{"compound": "orthorhombic Ga2NP", "space_group": "Pmma, no. 51", "method": "SCAN", "remark": "doubtful: the cells may differ in a second way, such as a distortion that only some of them made, so their differences needn't come from the stated change", "density of states within about 0.2 eV of the Fermi energy [states/eV per atom]": 0.061}
{"compound": "monoclinic ordered Si0.5Ge0.375Sn0.125", "space_group": "Cm, no. 8", "system": "under biaxial strain of -1% in the (001) plane", "method": "r²SCAN", "density of states within about 0.2 eV of the Fermi energy [states/eV per atom]": 0.015, "elastic strain energy [meV atom⁻¹]": 2.043, "average in-plane stress (σxx + σyy)/2 (tensile > 0) [GPa]": -1.419}
{"compound": "W3Mo2", "space_group": "Fmmm", "system": "-1.5% uniaxial strain along [001]", "method": "LDA", "density of states within about 0.2 eV of the Fermi energy [states/eV per atom]": 0.529, "uniaxial stress (+ tensile, − compressive) [GPa]": -5.807}
{"compound": "HfPt2Se4Te2", "space_group": "Cm", "method": "BEEF-vdW", "density of states within about 0.2 eV of the Fermi energy [states/eV per atom]": 0.212}
{"compound": "orthorhombic Co2Rh3Al4 intermetallic", "space_group": "Pmmm, no. 47", "method": "r²SCAN", "density of states within about 0.2 eV of the Fermi energy [states/eV per atom]": 0.484, "spin polarization ratio near the Fermi energy [%]": -40.56, "largest local spin magnetic moment μ_spin [μ_B]": 2.160}
{"compound": "hexagonal SrPt2Cd3 intermetallic", "space_group": "P6/mmm, no. 191", "method": "LDA", "density of states within about 0.2 eV of the Fermi energy [states/eV per atom]": 0.394}
{"compound": "trigonal hafnium niobium carbide (Hf2NbC3)", "space_group": "P-3m1, no. 164", "system": "+1.6% uniaxial strain parallel to [0001]", "method": "r2SCAN+SOC", "density of states within about 0.2 eV of the Fermi energy [states/eV per atom]": 0.250, "elastic strain energy [meV atom⁻¹]": 4.618, "uniaxial stress (+ tensile, − compressive) [GPa]": 7.534}
{"compound": "tetragonal ZrTi2Mn intermetallic", "space_group": "P4/mmm, no. 123", "method": "LDA", "density of states within about 0.2 eV of the Fermi energy [states/eV per atom]": 1.249, "average Fermi velocity [10⁵ m/s]": 2.262}